DFT results

Na2MgZnSTe2 (space group Cm) by r2SCAN -> unit cell volume (Z = 2) 379.9 Å³, volume per atom 27.14 Å³
Pb2SiGe3 (space group P3m1) by r2SCAN -> conventional cell volume 168.8 Å³, number of formula units Z 1
LaGeAl (space group P6_3/mmc) by PET-OMat-S (machine-learned potential) -> volume of the conventional unit cell (6 atoms) 142.3 Å³
TaVMoC3 (space group P3m1) by MACE-MPA-0 (machine-learned potential) -> volume of the unit cell 61.78 Å³, number of formula units Z 1
CaLaAsSe (space group R3m) by SevenNet-l3i5 (machine-learned potential) -> unit-cell volume (hexagonal axes, Z = 3) 341.2 Å³
MnFeAl2 (space group P4/mmm) by PBEsol -> unit cell volume (Z = 1) 48.07 Å³, volume per atom 12.02 Å³
LiSi6C6 (space group P3m1) by r2SCAN -> unit-cell volume (Z = 2) 279.8 Å³
Ba2Nb3O8 (space group C2/m) by PBEsol -> volume of the conventional unit cell (Z = 2) 395.8 Å³
Ti6BSi2 (space group P-62m) by PET-OMat-S (machine-learned potential) -> unit cell volume 132.5 Å³, number of atoms in the cell 9
InAl3As4 (space group P3m1) by r2SCAN -> cell volume 193.6 Å³, number of formula units Z 1, volume per atom 24.20 Å³
HfSnSi2O8 (space group I-4m2) by LDA -> volume of the conventional unit cell (Z = 2) 252.5 Å³, volume per atom 10.52 Å³
MoGe2 (space group P6222) by r²SCAN+SOC -> unit cell volume 135.3 Å³, number of formula units Z 3, volume per atom 15.03 Å³
Tl2GeSe3 (space group P-1) by r²SCAN+rVV10 -> unit cell volume 349.1 Å³, number of atoms in the cell 12
K2TaO3(OH) (space group Cm) by r2SCAN -> cell volume (Z = 2) 213.4 Å³
delafossite AgNiO2 (space group R-3m) by r2SCAN -> unit cell volume (hexagonal axes, 12 atoms) 135.8 Å³, volume per atom 11.32 Å³
Hf2GaN (space group P6_3/mmc) by r2SCAN -> cell volume V 123.0 Å³, number of formula units Z 2, volume per atom 15.37 Å³
Cs2Sn2ICl5 (space group Amm2) by r²SCAN+rVV10 -> cell volume V 725.0 Å³, number of formula units Z 2, volume per atom 36.25 Å³
Ti3TaC (space group Pm-3m) by SevenNet-l3i5 (machine-learned potential) -> unit cell volume (5 atoms) 74.26 Å³, volume per atom 14.85 Å³
In4AlP4Sb (space group Cm) by PBEsol -> unit cell volume (20 atoms) 520.7 Å³
Zn (space group Cmcm) by PET-MAD-S 1.6 (machine-learned potential) (remark: doubtful: it relaxed to a cell whose proportions differ from the given one's by over 8%) -> unit cell volume 60.41 Å³, number of atoms in the cell 4
Cu2CdSiS3Se (space group Cm) by BLYP+U -> conventional cell volume 350.4 Å³, number of formula units Z 2, volume per atom 21.90 Å³
ordered In0.375Al0.625N (space group Pm) by r2SCAN -> volume of the unit cell 195.4 Å³, number of atoms in the cell 16
Li3CoNi5Ge3 (space group Imm2) by PBEsol -> cell volume V (24 atoms) 261.4 Å³, volume per atom 10.89 Å³
V5Si3 (space group I4/mcm) by HSE06+D3 -> unit cell volume 385.3 Å³, number of atoms in the cell 32
MnNb4C2S4 (space group P2/m) by r2SCAN -> cell volume (11 atoms) 169.8 Å³, volume per atom 15.44 Å³
Ge3Sn (space group P-4m2) by PBE -> conventional cell volume 107.5 Å³, number of formula units Z 1, volume per atom 26.87 Å³
Mg2Cu3As (space group R-3m) by MS-PBEl -> cell volume V (hexagonal axes, 18 atoms) 267.7 Å³
Mg3Al2Si3O12 (space group Ia-3d) by r2SCAN -> unit-cell volume (Z = 8) 1499 Å³
FeZr6Br12 (space group R-3) by r²SCAN+rVV10 -> cell volume V (hexagonal axes) 1560 Å³, number of formula units Z 3
Cs3AgAuI5 (space group Cc) by r²SCAN+rVV10 -> volume of the unit cell (40 atoms) 1679 Å³, volume per atom 41.97 Å³
SrMgLaIn (space group P4mm) by SCAN+rVV10 -> unit cell volume (Z = 1) 130.1 Å³, volume per atom 32.53 Å³
rocksalt TlCl by LDA -> unit cell volume 241.7 Å³, number of formula units Z 4